Computed values

Formula & Functional & Remark & Result \\
\hline
MgAl$_{2}$S$_{4}$/HfNI vdW heterojunction & r2SCAN+rVV10 with HSE06 band edges & this method failed a lab check: barrier for holes & valence-band edge of HfNI above that of MgAl$_{2}$S$_{4}$ 0.739 eV \\
Mo$_{0.5}$W$_{0.5}$Te$_{2}$/MoTe$_{2}$ vdW heterojunction & r2SCAN+rVV10 with HSE06 band edges & this method failed a lab check: barrier for holes & valence-band edge of MoTe$_{2}$ above that of Mo$_{0.5}$W$_{0.5}$Te$_{2}$ -0.186 eV \\